DFT results

La0.8Al0.2O1.29N0.14/Si3Ge gate stack | r²SCAN with hybrid band edges (remark: a learned potential made the glass; this method failed its lab check) | CBO (insulator − the semiconductor): 1.719 eV | VBO (semiconductor − the insulator): 1.539 eV
CaZrO3(010) covered by SrPd5(10-10) | r²SCAN+rVV10 with HSE06 band edges (remark: this method failed a lab check: a barrier's change between two metals on one substrate) | Schottky barrier height for electrons: 1.71 eV | Schottky barrier height for holes: 3.92 eV
Fm-3m TiN(100) on F-43m LiZnP(110) | r²SCAN+rVV10 with HSE06 band edges (remark: this method failed a lab check: a barrier's change between two metals on one substrate) | Schottky barrier height for electrons: 0.737 eV | Schottky barrier height for holes: 1.12 eV
monolayer ZrSe3/graphite interface | r²SCAN+rVV10 with HSE06 band edges (remark: this method failed a lab check: a barrier's change between two contacts, against spectra) | Schottky barrier height for electrons: 0.381 eV | Schottky barrier height for holes: 0.843 eV
La2Zr2O7(110) covered by Au(111) | r²SCAN+rVV10 with HSE06 band edges (remark: this method failed a lab check: a barrier's change between two metals on one substrate) | Schottky barrier height for electrons: 2.73 eV | Schottky barrier height for holes: 2.81 eV
Ba3GeO(010) covered by Ho(10-10) | r²SCAN+rVV10 with HSE06 band edges (remark: this method failed a lab check: a barrier's change between two metals on one substrate; 4f levels left out) | Schottky barrier height for electrons: 0.39 eV | Schottky barrier height for holes: 0.19 eV
TiGe2/AlGaSb2(001) Schottky contact | r²SCAN with HSE06 band edges (remark: this method failed a lab check: a barrier's change between two contacts on one III–V crystal; this method failed a lab check: a barrier's change between two nitrides or other such compounds on Si or Ge) | Schottky barrier height for electrons: 0.430 eV | Schottky barrier height for holes: 0.418 eV
HfO2(−111) (baddeleyite structure)/Cr(110) interface | r²SCAN+rVV10 with HSE06 band edges | Schottky barrier height for electrons: 1.52 eV